formula & symmetry & case & method & result \\
\hline
CrPt5 & P4/mmm, tetragonal & +1% biaxial strain parallel to (001) & PBEsol+DMFT & γ 29.928 mJ/(mol K²) \\
AuBaGa & P-6m2, hexagonal & - & r2SCAN & formation energy relative to the convex hull 63 meV atom⁻¹; cohesive energy 3.44 eV atom⁻¹; D(EF) 0.43 per eV per atom; unrenormalized Sommerfeld coefficient γ0 3.06 mJ/(mol K²); ρ_calc 7.90 g/cm³; energy of formation including the spin-orbit interaction -0.687 eV atom⁻¹ \\